r²SCAN run on BaP8 (P-1) finished: wavenumber of the most intense infrared band = 451 cm-1, integrated molar absorption coefficient of the strongest IR band = 81.5 km/mol, total IR intensity = 681 km/mol, highest longitudinal-optic (LO) polar mode frequency = 473 cm-1
r2SCAN+U run on BeCo35O36 (Pm) finished: atomic volume = 12 A^3/atom
r²SCAN run on NaPa(AsO₄)₂ (I4̄m2) finished: E_above_hull = 0.0 meV per atom, cohesive energy per atom = 5.20 eV atom⁻¹, D_calc = 5.65 g/cm^3, formation energy with SOC = -2.211 eV atom⁻¹
r2SCAN+rVV10 run on MnTa₂Se₅ (Cmcm) finished: Mn-site Vzz = -2.38 ×10²¹ V/m², (Vxx − Vyy)/Vzz at the Mn site = 0.83, absolute value of eQV_zz/h at the manganese nucleus = 19.0 MHz, highest nuclear quadrupole resonance frequency of manganese = 5.16 MHz, Ta-site Vzz = -13.3 ×10²¹ V/m², (Vxx − Vyy)/Vzz at the Ta site = 0.18
r²SCAN run on UFe4P12 (Im-3), (310) surface, ending in P over 2 Fe, from the bulk band edges finished: surface ionization potential (IP) = 5.0 eV
r²SCAN run on BaB2Se6 (Cmce), at 300 K finished: median group velocity of heat-carrying phonons along the direction of lowest thermal conductivity = 0.87 km s⁻¹, median lifetime of phonons carrying heat along the worst-conducting direction = 3.8 ps
r2SCAN+D3(BJ) run on PdTeI₂ (P2₁/m), applied [100]–[010] shear of +1.5% finished: energy difference ΔE with respect to the unstrained lattice = 0.338 meV per atom, shear component of the stress tensor = 0.241 GPa
r²SCAN run on TeOF₂ (P2₁), (100) surface, terminated by a half layer of F, with Te beneath finished: E_surf = 0.2 J m⁻²
r²SCAN run on Mn2Rh5SiB2 (P4/mbm) finished: Mn 3d orbital occupancy per atom = 5.4, DOS-weighted average of E − EF over occupied Mn 3d states = -3.22 eV, Rh 4d orbital occupancy per atom = 8.3, DOS-weighted average of E − EF over occupied Rh 4d states = -3.46 eV, Si 3p orbital occupancy per atom = 2.7, DOS-weighted average of E − EF over occupied Si 3p states = -4.90 eV
r2SCAN+rVV10 run on Ba₆Pt₂HI₃ (C2/m) finished: formation energy per atom = -1.2 eV atom⁻¹
HSE06 with spin-orbit coupling run on Ac3BiTe3 (R3c) finished: offset of the lowest direct bandgap above the fundamental bandgap (HSE06 hybrid functional with spin–orbit interaction) = 0.00 eV, SOC-induced band gap narrowing (HSE06) = 0.39 eV
r²SCAN run on tetragonal gadolinium dicarbide finished: formation energy per atom = -0.3 eV atom⁻¹; vs experiment: formation enthalpy = -25 kcal/mol (298 K)
r²SCAN run on Ni₉AlB₈ (Cmcm), (001) surface, Ni₂B-terminated, with Ni beneath finished: work function Φ = 5.2 eV
r2SCAN with HSE06 band edges run on Na2Ta4O11 (R-3c), Mg on Na's site (remark: further charges may be stable) finished: unpaired electron number in the q = +1 state = 0.00, unpaired electron number in the q = 0 state = 1
PET-MAD-S 1.6 (machine-learned potential) run on In₂GaAlSb₃As (P1) (remark: without LO-TO splitting) finished: maximum zone-center phonon frequency (no LO-TO splitting) = 324 cm-1
r²SCAN run on SrIr4Si2 (P42/mnm) finished: volume-specific absorption cross-section σ_abs/V of a small sphere in H₂O (400–700 nm) = 10 μm²/μm³, volume-specific absorption cross-section σ_abs/V of a small sphere in H₂O (700–1350 nm) = 4.4 μm²/μm³
r²SCAN run on La₂Ta₂O₇F₂ (C2/m) finished: effective hole mass parallel to b = 1.2 m_e, hole effective mass along [100] = 2.8 m_e
PET-OMAD-S (machine-learned potential) run on B₂Al₄P₃As₃ (P3m1) finished: lowest q = 0 optical phonon frequency ν_opt (minus sign if imaginary) = 43.86 cm-1
r²SCAN run on La₂RuIrB₂N₂ (P4̄m2) finished: Ir 5d orbital occupancy per atom = 7.8, DOS-weighted average of E − EF over occupied Ir 5d states = -3.16 eV, B 2p orbital occupancy per atom = 2.0, DOS-weighted average of E − EF over occupied B 2p states = -4.46 eV, N 2p orbital occupancy per atom = 3.9, DOS-weighted average of E − EF over occupied N 2p states = -3.66 eV
r2SCAN+rVV10 run on BaYbCdP2 (Cmc21) finished: formation energy per atom = -1.2 eV atom⁻¹
BEEF-vdW run on Nb₂Os₃Sn₂ (R3m) finished: atomic volume = 18 A^3/atom
r2SCAN+rVV10 run on Ca3Bi2Te6 (R-3m) finished: bulk modulus B = 32.9 GPa
HSEsol run on NaN₃H (P1) finished: atomic volume = 13 A^3/atom
r²SCAN run on Zr₃Pd₄Si₄ (Immm) (remark: metallic, and in good metals electrons carry most of the heat) finished: Pugh ratio (K/G) = 1.88, longitudinal acoustic velocity = 6.27 km s⁻¹, transverse sound velocity = 3.50 km s⁻¹, average sound velocity = 3.89 km s⁻¹, Debye temperature (ΘD) = 459 K, glass limit of κ_lat = 1.2 W/m-K